Calculated properties

We ran r²SCAN on niobium palladium arsenide (Nb9PdAs7) (space group P-6) and found that its cell volume (51 atoms) is 864.4 Å³ and its volume per atom is 16.95 Å³.

We ran r²SCAN+SOC on the Mg-Ir-Zn compound MgIrZn (space group Amm2) and found that its volume of the conventional unit cell (Z = 4) is 175.3 Å³.

We ran LDA on IrAl2 (space group Fm-3m) and found that its cell volume V (12 atoms) is 196.7 Å³.

We ran PET-OMat-S (machine-learned potential) on the Mg-Al compound MgAl (space group Fd-3m) and found that its unit cell volume is 311.6 Å³ and its number of atoms in the cell is 16.